DFT results

Au2Ag3Cu3 [P4mm] / DFT-LDA / conventional cell volume 114.3 Å³ / number of atoms in the cell 8
LiBiAl6V8O32 [R3] / r²SCAN+rVV10 / volume of the conventional unit cell (hexagonal axes) 1744 Å³ / number of formula units Z 3
ReSTe [P63mc] / vdW-DF2 (remark: doubtful: it relaxed to a cell whose proportions differ from the given one's by over 8%) / unit cell volume 149.1 Å³ / number of formula units Z 2
TlLaO2 [P-3m1] / r²SCAN+rVV10 / unit cell volume (8 atoms) 152.9 Å³
K2CaSnTe4 [I-42m] / r²SCAN+rVV10 / conventional cell volume (Z = 2) 561.1 Å³
AsAlNP [Pmm2] / DFT (r2SCAN) / unit-cell volume (4 atoms) 62.60 Å³
Fe14AlSn [Cmmm] / hybrid DFT (HSE06) (remark: doubtful) / cell volume (32 atoms) 420.3 Å³
LiInO2 [I41/amd] / r²SCAN+rVV10 / volume of the unit cell (16 atoms) 171.8 Å³ / volume per atom 10.74 Å³
Ba2SrFe2SnO9 [P-3m1] / hybrid DFT (HSE06) / unit cell volume 188.4 Å³ / number of atoms in the cell 15
Sb [Pm-3m] / DFT (r2SCAN) / unit cell volume (1 atom) 29.41 Å³
HgCdZn2O4 [P3m1] / PET-OMat-S (machine-learned potential) / volume of the unit cell 118.9 Å³ / number of formula units Z 1
NaCu7Zn16Al8S32 [I-42m] / B3LYP / unit cell volume 2600 Å³ / number of atoms in the cell 128
Nb2PdS6 [C2/m] / r²SCAN+rVV10 / unit-cell volume (18 atoms) 350.3 Å³ / volume per atom 19.46 Å³
Al2SiO2N2 [Cmc21] / DFT (r2SCAN) / unit-cell volume 332.4 Å³ / number of atoms in the cell 28
TiSe [P63/mmc] / DFT (PBEsol) / unit-cell volume 65.92 Å³ / number of atoms in the cell 4
Cu5TeS4 [P-3m1] / r²SCAN+rVV10 / cell volume 1443 Å³ / number of formula units Z 8